First-principles data

double perovskite Ba2O6ScTa (space group No. 225) was studied in r2SCAN+D3(BJ)-ATM, where its formation enthalpy equals -3.55 eV atom⁻¹.
Within GAM, orthorhombic CdHg2SeTe2 (space group No. 36) is found to have a formation enthalpy of -0.18 eV atom⁻¹.